At the r²SCAN level, the Mössbauer hyperfine parameters of 119Sn in silver tin selenide (Ag14Sn2Se9) (P-1) shows a chemical isomer shift of tin relative to SnO2 or CaSnO3 of 3.33 mm/s, a Sn Mössbauer ΔEQ of 0.89 mm/s, an electric field gradient (EFG) Vzz at tin nuclei of -9.88 ×10²¹ V/m² and a Sn quadrupolar asymmetry parameter ηQ of 0.76.
At the r²SCAN level, Sr6Si2Bi (Immm) shows a bandgap calculated with spin–orbit coupling (SOC) of 0.00 eV.
According to r²SCAN, Ca4BiS2Br (I4/mmm) has a formation energy from the elements of -1.92 eV/atom.
At the r²SCAN level, hexagonal perovskite Ba5Nb4O15 shows an occupation n_5p per Ba atom of 5.9, a DOS-weighted average of E − E_VBM over occupied Ba 5p states of -10.19 eV, an occupation n_4d per Nb atom of 2.6, a DOS-weighted average of E − E_VBM over occupied Nb 4d states of -3.14 eV, an occupation n_2p per O atom of 5.0 and a DOS-weighted average of E − E_VBM over occupied O 2p states of -1.79 eV.
At the r²SCAN level, ScHfCo2 intermetallic (P4/mmm) shows a normalized volume derivative of the magnetic moment, (V/M)(dM/dV) of 1.68 and a hydrostatic bulk modulus of 127 GPa.
According to r²SCAN, MgIrIn4 intermetallic (I4/mcm) has a C11 of 118 GPa, a C12 of 51.5 GPa, a C13 of 58.1 GPa, a C33 of 134 GPa, a C44 of 18.0 GPa and a C66 of 35.8 GPa.
At the HSE06 level, LiUBr2Cl4 (C2) shows a computed band gap Eg of 2.94 eV.
At the MACE-MPA-0 (machine-learned potential) level, CsHgBrI2 (P21/m) (remark: without LO-TO splitting) shows a maximum zone-center phonon frequency (no LO-TO splitting) of 145 cm^-1.